CrAs2 in #187 | PBEsol | conventional cell volume (Z = 1) 49.97 Å³
Ga3SeS in #10 | PBEsol | volume of the conventional unit cell 195.0 Å³ | number of formula units Z 2 | volume per atom 19.50 Å³
Sm2MnAlO6 in #14 | r2SCAN+U | cell volume (20 atoms) 222.6 Å³
Tl2YGaCl6 in R-3 | r2SCAN+rVV10 | cell volume (hexagonal axes) 893.7 Å³ | number of atoms in the cell 30
NbO2 in P21/c | r2SCAN | conventional cell volume (12 atoms) 130.2 Å³ | volume per atom 10.85 Å³
ScTi2Fe3 in #123 | r2SCAN | unit-cell volume 80.01 Å³ | number of atoms in the cell 6
Zr2TiTe6 in #12 | rVV10 | unit cell volume (18 atoms) 545.2 Å³
GdF3 in #225 | r2SCAN | unit cell volume (Z = 4) 175.7 Å³ | volume per atom 10.98 Å³
AlAsO4 in #216 | B1WC | volume of the unit cell 476.5 Å³ | number of formula units Z 4
TiPdAl in #194 | HSE06 | cell volume (6 atoms) 90.89 Å³
AcBrF2 in Cmcm | r2SCAN | unit cell volume (Z = 4) 353.3 Å³
Sr5Ni2Bi in #140 | r2SCAN | unit cell volume (Z = 4) 1062 Å³ | volume per atom 33.19 Å³
InGaSeTe in #156 | PBEsol | unit-cell volume (4 atoms) 120.3 Å³ | volume per atom 30.09 Å³
Ti2FeRe in P4/mmm | LDA | unit-cell volume 53.25 Å³ | number of atoms in the cell 4
TaAl in Cmmm | PET-OMat-S (machine-learned potential) (remark: doubtful: it relaxed to a cell whose proportions differ from the given one's by over 8%) | cell volume (4 atoms) 67.22 Å³
ordered Hf0.5Ti0.5C in #123 | PET-OMAD-S (machine-learned potential) | volume of the conventional unit cell (4 atoms) 44.71 Å³ | volume per atom 11.18 Å³
CaAlAsO in #186 | HSE06 | unit cell volume (Z = 2) 149.3 Å³
B2 W0.5Mo0.5 | PBEsol | volume of the unit cell (2 atoms) 31.07 Å³
Mg3P2Te in #182 | r2SCANh | volume of the unit cell (Z = 2) 322.3 Å³
Ca5Ir3S4O8 in #38 | PBEsol (remark: doubtful) | volume of the unit cell 587.7 Å³ | number of atoms in the cell 40 | volume per atom 14.69 Å³
BP in #136 | PET-OMat-S (machine-learned potential) | unit-cell volume (Z = 4) 99.27 Å³
MnRuBr6 in #149 | r2SCAN+U+rVV10 | conventional cell volume 220.2 Å³ | number of atoms in the cell 8
La4SbNSe2 in #63 | r2SCAN+rVV10 | cell volume 917.1 Å³ | number of formula units Z 4
Zn2Sn2AsBiSb2 in C2 | optPBE-vdW | cell volume 515.5 Å³ | number of formula units Z 2 | volume per atom 32.22 Å³
PdC10N2H8Br2Cl2 in #2 | r2SCAN+rVV10 | cell volume (Z = 1) 339.8 Å³
Na2PtO2 in #164 | ωB97X | unit cell volume 85.30 Å³ | number of atoms in the cell 5
ordered W0.0625Mo0.9375 in #221 | r2SCAN | unit-cell volume 250.3 Å³ | number of atoms in the cell 16
ScMgZr in P4mm | r2SCAN | unit cell volume 140.1 Å³ | number of atoms in the cell 6
AgHg2InSe4 in #121 | r2SCAN+rVV10 | cell volume V 452.8 Å³ | number of atoms in the cell 16 | volume per atom 28.30 Å³
ordered Sn0.25Si0.375Ge0.375 in #6 | GFN1-xTB (tight binding) | cell volume V (8 atoms) 202.2 Å³
Au3Pd7 in #12 | HSE06 | volume of the conventional unit cell (20 atoms) 314.0 Å³
AgBi2O2Cl3 in #139 | r2SCAN+rVV10 | unit cell volume 318.7 Å³ | number of formula units Z 2